formula; symmetry; method; remark; total magnetic moment per formula unit [μ_B]
Cl6 Li1 Sc2; R3, rhombohedral; r2SCAN; -; 1.00
Ca1 Co1 Cs2 O4; P21/m, monoclinic; r²SCAN+U; -; 0.00
Fe1 La2 Mn1 O6; Fm-3m, cubic; HSE06; another spin order may be lower; 7.0
Mn1 O12 V5; P2/c, monoclinic; r²SCAN+U; -; 8.00
Pd3 Te4; Pm-3m, cubic; PBEsol; -; 0.00
Ru1 Y2 Zn3; Cmcm, orthorhombic; r2SCAN; -; 0.00
As2 Ba1 Be1 Zn1; P4/nmm, tetragonal; r2SCAN; -; 0.00
Cs2 Li1 Nb1 S4; P-1, triclinic; PBE; -; 0.00
rhombohedral Gd2Co7; -; r2SCAN; -; 4.30
CrAg3Te4; Imm2; PBEsol; another spin order may be lower; 2.03
Br5 Ce1 Rb2; Pnma, orthorhombic; r²SCAN+U; the magnetic order is undecided; 1.00
La1 Na1 Sn1; Pnma, orthorhombic; r2SCAN; -; 0.00
Al2 Cu2 S3 Se1; C2, monoclinic; r2SCAN; -; 0.00
Mn4 S5 Sr1; R-3m, rhombohedral; r²SCAN+rVV10; -; 0.00
inverse perovskite Lu3InN; -; r2SCAN; -; 0.00
TiCo4Au; F-43m; OFR2; doubtful; 5.08